Computed values

IrDy6O12 (0001) (R-3, No. 148) by HSE06, as a correction to r²SCAN+rVV10 (remark: 4f levels left out) -> surface ionisation energy by HSE06 6.96 eV, surface electron affinity by HSE06 at the most stable face 4.97 eV
Cd2SeS (11-20) (P3m1, No. 156) by HSE06, as a correction to r²SCAN+rVV10 -> surface ionisation energy by HSE06 6.25 eV, surface electron affinity by HSE06 at the most stable face 4.46 eV
CdAs2 (411) (I4122, No. 98) by HSE06, as a correction to r²SCAN+rVV10 -> surface ionisation energy by HSE06 5.26 eV, surface electron affinity by HSE06 4.33 eV
SnGa2Br6 (0001) (R3, No. 146) by HSE06, as a correction to r²SCAN+rVV10 -> surface ionisation energy by HSE06 6.56 eV, surface electron affinity by HSE06 at the most stable face 3.40 eV